Computed values

r²SCAN predicts that Pd₂Ca₅Sb (I4/mcm) has a bulk modulus B0 of 40 GPa.
r²SCAN predicts that Al₃Ca (R3̄m) has an average Bader charge of Ca of 1.29 e and an average Bader charge of Al of -0.43 e.